First-principles data

compound & symmetry & theory & a-axis length [angstrom] & cell length b [angstrom] & lattice parameter c [angstrom] & theoretical density [g/cc] & avg. NN distance rNN [angstrom] & conventional unit cell angle β [°] \\
\hline
Sn₃Se₄ & C2/m, monoclinic & r²SCAN & 15.49 & 4.030 & 6.997 & 5.691 & 2.815 & 116.1 \\